First-principles data

At the r2SCAN+U level, CsTlCu2O2 (P-4m2) shows a bulk modulus K of 25 GPa. According to r²SCAN, Ba2VN3 (Cmce) has a phonon free energy at 50 K of 57 meV atom⁻¹, a phonon free energy at 100 K of 54 meV atom⁻¹, a phonon free energy at 200 K of 39 meV atom⁻¹, a phonon free energy at 298 K of 17 meV atom⁻¹, a phonon free energy at 600 K of -91 meV atom⁻¹ and a phonon free energy at 1000 K of -290 meV atom⁻¹. According to r²SCAN, HfZr2Fe (C2/m) has an ωp of 2.22 eV, a root-mean-square Fermi velocity of 2.12 ×10⁵ m/s, a product of electrical resistivity ρ and carrier mean free path λ of 22.8 ×10⁻¹⁶ Ω m², a minimum plasma frequency of 1.36 eV, a largest principal value of ωp of 3.23 eV and a product of resistivity and electron mean free path along the most favourable axis of 11.6 ×10⁻¹⁶ Ω m². According to r2SCAN+rVV10, USb (Pm-3m) has an occupied Sb 5p band centre relative to EF of -2.60 eV. According to r2SCAN+rVV10 with HSE06 band edges, a Cd(0001) contact on Bi4Ge3O12(100) (remark: this method failed a lab check: a barrier's change between two metals on one substrate) has a Schottky barrier height for holes of 3.18 eV. At the r²SCAN level, GdBi3V4O16 (C222) shows a Gd-site μ_spin magnitude (incl. SOC) of 6.86 μB and a net spin moment with SOC of 6.97 μB per formula unit. According to r2SCAN shifted to the HSE06 gap, YbP2N4 (Cc) has a direct absorption edge (α = 1 μm⁻¹) of 3.03 eV, a calculated absorption edge offset above Eg of 0.10 eV, a direct absorption edge (α = 10 μm⁻¹) of 3.20 eV, a direct contribution to the absorption coefficient at 589 nm of 0.00 per μm and an ideal solar conversion efficiency of a 0.5 micron thick PV cell without phonon-assisted absorption of 4.3 %. At the r²SCAN level, MgCoSn2O6 (R3) shows a volume of 11.3 Å^3/atom. According to r2SCAN+rVV10, the (110) surface of La3MgO (Pm-3m) (ending in LaMgO over 2 La) has a WF of 2.67 eV. According to r²SCAN, HfZn11Al (C2/m) has a dNN(Zn–Zn) of 2.51 angstrom, a minimum zinc–aluminum bond distance d_min of 2.55 angstrom and a minimum hafnium–zinc bond distance d_min of 3.02 angstrom. According to r2SCAN+rVV10 and r2SCAN, ZrSnTe4 (Cmc2_1) has a 44 component of the elastic stiffness tensor in Voigt notation of 12.8 GPa, a 55 component of the elastic stiffness tensor in Voigt notation of 18.9 GPa and a 66 component of the elastic stiffness tensor in Voigt notation of 14.9 GPa. At the r²SCAN level, ZrIn2Al (P4/mmm) shows an electron occupation of the 4d subshell per zirconium atom of 3.4, an occupied Zr 4d band centre relative to EF of -2.43 eV, an electron occupation of the 5s subshell per indium atom of 1.0, an occupied In 5s band centre relative to EF of -6.50 eV, an electron occupation of the 5p subshell per indium atom of 2.1 and an occupied In 5p band centre relative to EF of -4.04 eV. According to r²SCAN, Cu5GaAl2 (I4/mmm) has a real part of the relative permittivity at 633 nm of -8.1 and an absorptive part ε2 of the complex permittivity for 633 nm light of 23. According to HSE06+SOC, holes in Ca4SiN4 (P2_1/c) has a S (300 K, doping 1e+18 cm⁻³) of 676 μV/K, a S (300 K, doping 1e+19 cm⁻³) of 478 μV/K, a S (300 K, doping 1e+20 cm⁻³) of 283 μV/K and a S (300 K, doping 1e+21 cm⁻³) of 99 μV/K. At the r²SCAN level, La2MoCrC3 (Cm) shows an electron occupation of the 2p subshell per carbon atom of 3.2 and an occupied C 2p band centre relative to EF of -3.13 eV. According to r²SCAN, ScAuZn (P-62m) has a mean Bader effective charge QB of Sc of 1.64 e, a mean Bader effective charge QB of Au of -1.62 e and a mean Bader effective charge QB of Zn of -0.02 e. According to r²SCAN, TiV2O7 (Pa-3) has an αe of 2.26, a stabilisation energy of the electron polaron of 196 meV and an average LO phonon energy of 84 meV. According to MACE-MPA-0 (machine-learned potential), CoAl6Ge2 (P-6) (-1.5% uniaxial deformation along [11-20]) has a volume of 16.5 Å^3/atom. According to r2SCAN with HSE06's shift, a-Sn0.1Ge0.18Se0.72 (remark: a learned potential made the glass) has a refractive index n at λ = 1550 nm of 2.597. According to r2SCAN+rVV10, Pd(001) on WO3(010) (monoclinic tungsten trioxide structure) (remark: this method failed a lab check: a work of adhesion's change between two substrates) has a work of interfacial separation per unit area of 0.740 J/m^2, a work of adhesion Wad (at most 2γ_metal) of 0.739 J/m^2 and a θc of 130 degrees. At the r²SCAN level, Lu2WO6 (P2/c) shows an electron occupation of the 5d subshell per lutetium atom of 1.1, a mean energy of the filled lutetium 5d states measured from the valence band edge of -2.97 eV, an electron occupation of the 4f subshell per lutetium atom of 14, a mean energy of the filled lutetium 4f states measured from the valence band edge of -1.56 eV, an electron occupation of the 5d subshell per tungsten atom of 3.0 and a mean energy of the filled tungsten 5d states measured from the valence band edge of -4.39 eV. At the r²SCAN level, CuGa12Al6 (R-3) shows an unscreened free-carrier plasma energy ħω_p of 5.43 eV, a lowest plasmon excitation energy of 14.20 eV, a plasmonic FOM (−Re ε/Im ε) at 633 nm of 1.1, a solar absorptance at zero transmittance of 18 %, a T_vis of a 10 nm film of 11 % and a spectral width of the hyperbolic regime of 0.00 eV. At the r2SCAN+rVV10 level, Ba2MnUTe5 (Cmc2_1) shows a formation energy per atom of -1.42 eV/atom. At the r²SCAN level, GeIrSe (P2_1/c) shows a 46 component of the elastic stiffness tensor in Voigt notation of -24.9 GPa. According to HSE06+SOC, holes in Ga4TiO8 (C2/m) (remark: The holes are so heavy that they may hop rather than move in bands, which the calculation assumes) has a S (300 K, doping 1e+18 cm⁻³) of 709 μV/K, a S (300 K, doping 1e+19 cm⁻³) of 511 μV/K, a S (300 K, doping 1e+20 cm⁻³) of 315 μV/K and a S (300 K, doping 1e+21 cm⁻³) of 139 μV/K. According to r2SCAN+rVV10, C32H22Cl2N2O4Pd (P-1) has a conduction-band effective mass of 3.80 mₑ. At the r²SCAN level, AgCu4(AsO4)3 (C2/c) (for T = 300 K) shows a lattice thermal conductivity of 1.7 W/(m K), a κ_lat without phonon-isotope scattering of 1.7 W/(m K), a κ_lat (grain size 100 nm) of 1.5 W/(m K), a thermal diffusivity of the lattice of 0.66 mm²/s, a CV per unit volume of 2.58 MJ/(m³ K) and a specific-heat-weighted anharmonic phonon linewidth in percent of frequency of 3.8. According to r2SCAN+D3(BJ), ZrTiS4 (P2/m) has a wavenumber of the lowest-lying optical phonon at the Brillouin zone centre (negative if imaginary) of 72.47 cm^-1. At the HSE level, K3Ca2PaSe6 (C2/m) shows a calculated smallest direct band-gap energy Eg,dir of 3.08 eV, a calculated E_gap with SO coupling of 2.91 eV and a calculated lowest direct energy gap with spin–orbit effects of 2.94 eV. At the HSE06+SOC level, holes in BaP3 (P2_1/c) shows a S (900 K, doping 1e+18 cm⁻³) of 757 μV/K, a S (900 K, doping 1e+19 cm⁻³) of 559 μV/K, a S (900 K, doping 1e+20 cm⁻³) of 360 μV/K and a S (900 K, doping 1e+21 cm⁻³) of 163 μV/K. According to rev-vdW-DF2, Pb4PtS4Se (R-3m) has a wavenumber of the lowest-lying optical phonon at the Brillouin zone centre (negative if imaginary) of 31.04 cm^-1. At the HSE03 level, Mg4SnSiO8 (P3m1) shows a calculated band-gap energy of 4.51 eV.